First-principles data

HSE run on Zr6CSn in R-3, no. 148 finished: single-crystal elastic constant C33 = 210.0 GPa, single-crystal elastic constant C44 = 58.02 GPa, Poisson's ratio from the Hill-averaged bulk and shear moduli = 0.278, longitudinal wave speed cL in a polycrystal = 5.359 km/s, polycrystalline shear wave velocity = 2.972 km/s, Debye temperature ΘD from the average sound velocity = 357.4 K
r²SCAN run on Ti5TaRh2 in I4/mmm, no. 139 finished: DOS at the Fermi level = 0.78 per eV per atom
r²SCAN run on VMoMn4 in C2, no. 5 finished: unsigned quadrupole coupling constant (QCC) of Mo = 0.941 MHz, highest NQR transition frequency for Mo = 0.259 MHz
r2SCAN with HSE06 band edges run on ScGa3N4 in Cm, Mg on Ga's site, site 2a at 0.24 0 0.9, in the growth that favours it most finished: defect formation energy with EF halfway between the VBM and CBM = 0.74 eV